First-principles data

r²SCAN+rVV10 run on tetragonal PbO (lead monoxide) [I4/m, tetragonal] finished: cell volume V = 358.9 Å³, number of atoms in the cell = 16
r²SCAN+rVV10 run on tetragonal SrAgAs [P4/nmm, tetragonal] finished: cell volume V (6 atoms) = 144.7 Å³
PBE run on cubic Li3La [Fm-3m, cubic] finished: cell volume V (16 atoms) = 416.7 Å³, volume per atom = 26.04 Å³
r²SCAN+rVV10 run on rhombohedral Fr4ZnSb2 [R-3m, rhombohedral] finished: cell volume V (hexagonal axes) = 1123 Å³, number of atoms in the cell = 21
HSE06 run on monoclinic Cs2KRbTe6 [Cm, monoclinic] finished: cell volume V = 881.8 Å³, number of formula units Z = 2
PBEsol run on orthorhombic CsCNSe [Pnma, orthorhombic] finished: cell volume V (Z = 4) = 433.5 Å³
r2SCAN run on monoclinic Pd5Ni7 [C2/m, monoclinic] finished: cell volume V = 303.5 Å³, number of formula units Z = 2
LDA run on cubic perovskite calcium titanium oxide finished: cell volume V = 55.35 Å³, number of atoms in the cell = 5